Rb3Lu2(AsO4)3 [P-1, triclinic] / r2SCAN / total magnetic moment per formula unit: 0.00 μB
TaNb2Cr2N5 [Imm2, orthorhombic] / HSE06 (remark: another spin order may be lower) / total magnetic moment per formula unit: 4.90 μB
zinc-blende CdSe [F-43m] / PBEsol / total magnetic moment per formula unit: 0.00 μB
Hf6HgZn2C4Bi [P21/m, monoclinic] / r2SCAN / total magnetic moment per formula unit: 0.00 μB
NiAl2S4 [P-3m1] / r²SCAN+rVV10 / total magnetic moment per formula unit: 0.00 μB
WMnB2 [Pmc21] / PBE / total magnetic moment per formula unit: 0.00 μB
Na2Cu2Si4O11 [P-1] / r2SCAN / total magnetic moment per formula unit: 0.00 μB
Li2ZnS2 [R3m, rhombohedral] / r2SCAN / total magnetic moment per formula unit: 0.00 μB
PbCaRu2O6 [I-42m, tetragonal] / PBEsol (remark: another spin order may be lower) / total magnetic moment per formula unit: 2.82 μB
MnFe2CoB2 [Cmm2, orthorhombic] / PBE (remark: another spin order may be lower) / total magnetic moment per formula unit: 5.10 μB
indium monobromide [Fm-3m, cubic] / r²SCAN+rVV10 / total magnetic moment per formula unit: 0.00 μB
ErIr2Si [R-3m] / PBE (remark: 4f moments left out) / total magnetic moment per formula unit: 0.00 μB